First-principles data

Calculations on Pr2Zn5Pb (#63) with r2SCAN yield an absorptive part of the interband relative permittivity at 0.5 eV of 64, an absorptive part of the interband relative permittivity at 0.75 eV of 43, an absorptive part of the interband relative permittivity at 1 eV of 34, an absorptive part of the interband relative permittivity at 1.25 eV of 30, an absorptive part of the interband relative permittivity at 1.5 eV of 27 and an absorptive part of the interband relative permittivity at 2 eV of 18. With DD-PBE0, we obtain for Al2HF5 (C2) a computed band gap of 11.44 eV. With r2SCAN+rVV10, we obtain for Cr2AsTe6 (#162) a shear modulus G of 21.6 GPa, a Young modulus of 56.5 GPa, a Poisson's ratio of 0.31, a density of 6.61 g cm⁻³, an inverse volume compressibility of 48.8 GPa and an AU of 1.5. Calculations on holes in the valence band of Sr3CaSe4 (#123) with HSE06 + SOC yield a (PF/τ)_max (300 K) of 5.9 ×10¹⁰ W/(m K² s), a (PF/τ)_max (600 K) of 15 ×10¹⁰ W/(m K² s) and a (PF/τ)_max (900 K) of 26 ×10¹⁰ W/(m K² s). Calculations on Fe8GaP4 (#87) with PBEsol yield an average volume per atom of 11.6 Å^3/atom. Calculations on MgRu2Sn (#225) with r2SCAN yield a CIELAB lightness L* of 70, a CIE 1976 a* coordinate of -8, a CIELAB b* (+ yellow, − blue) of -5 and a CIELAB chroma C* of 9. Calculations on BiAm3Sn4O14 (#166) with HSE06 yield a computed band gap of 2.98 eV. Calculations on Ti8PtSn2 (#12) with r2SCAN yield a number of electrons in occupied 5p states per Sn atom of 3.3 and a mean energy of the filled tin 5p states measured from the Fermi level of -3.16 eV. With HSE06 + SOC, we obtain for holes in the valence band of Sr2SnTe2S2 (#11) a S at carrier concentration 1e+18 cm⁻³ and T = 900 K of 439 uV/K, a S at carrier concentration 1e+19 cm⁻³ and T = 900 K of 366 uV/K, a S at carrier concentration 1e+20 cm⁻³ and T = 900 K of 185 uV/K and a S at carrier concentration 1e+21 cm⁻³ and T = 900 K of 54 uV/K. Calculations on a Mg_{Cu} center in CuZn3InS5 (#1) (site at 0.5 0.87 0.4, multiplicity 1, Wyckoff letter a) with HSE06 (remark: further charges may be stable) yield a donor level (+1/0) above Ev of 2.14 eV and a donor level (+1/0) below Ec of 0.03 eV. Calculations on a self-localized electron in Sr3AlAs3 (#64) with r2SCAN+rVV10 (remark: no self-trapped carrier was found) yield a polaron stabilization energy of 0.00 eV. With r2SCAN, we obtain for MgRu2O6 (#162) a net spin moment of 0.00 μB per atom. Calculations on rocksalt NpS (001) (8.1 Å slab) with PBEsol+SOC yield a net spin moment of 1.74 μB per atom. Calculations on PtPd2Cd (#65) with HSE06 yield an electronic density of states near the Fermi level (within about 0.4 eV) of 0.544 states/eV per atom. Calculations on Sr2Ir7In12 (#174) with r2SCAN yield an enthalpy of formation of -0.33 eV atom⁻¹. Calculations on LaAuSb2 (P4/nmm) with PBEsol + SOC yield a superconducting Tc (mu* = 0.10) of 1.0 K and a superconducting Tc (mu* = 0.16) of 0.27 K. With LDA, we obtain for Ge8SiC7 (P3m1) (at 2 GPa) an electronic density of states near the Fermi level (within about 0.4 eV) of 0.244 states/eV per atom. With r2SCAN, we obtain for Mo6GaGe (Pm-3) a Vzz at the Mo nucleus of 5.55 ×10²¹ V/m², a molybdenum electric field gradient (EFG) asymmetry parameter of 0.59, a modulus of the molybdenum nuclear quadrupole coupling e²Qq/h of 2.95 MHz, a highest-frequency Mo NQR line of 0.836 MHz, a Vzz at the Ga nucleus of 0.00 ×10²¹ V/m² and a Vzz at the Ge nucleus of 0.00 ×10²¹ V/m². Calculations on Mn2Ir (#123) with r2SCAN (remark: the magnetic order is undecided) yield a highest magnetic moment on any atom of 3.78 μB, a magnetization of 0.06 T, a spin polarization ratio at the Fermi energy (absolute value) of 10 % and an E(lowest non-FM order) − E(FM) of -280 meV per magnetic atom. Calculations on Sn4S6SeTe (#160) with HSE06 yield a computed band gap of 1.00 eV. Calculations on ScAu4Zn3 (#123) with r2SCAN yield a Sc 3d contribution to N(EF) in states per eV per Sc atom of 0.85, an Au 5d contribution to N(EF) in states per eV per Au atom of 0.071 and a Zn 3d contribution to N(EF) in states per eV per Zn atom of 0.005. Calculations on AcTiO2N (#4) with r2SCAN yield an average Ac Bader charge of 2.22 e, an average Ti Bader charge of 2.18 e, an average O Bader charge of -1.38 e and an average N Bader charge of -1.63 e. With r2SCAN, we obtain for TaMn2Pt9 (P4/mmm) a bulk elastic modulus of 242 GPa. With r2SCAN, we obtain for Th5SiS4 (105) (#71) a workfunction of 2.60 eV.